Simulation summary

* GaSCl [R3m]: r2SCAN+rVV10 volume of the conventional unit cell (hexagonal axes) 208.6 Å³, number of atoms in the cell 9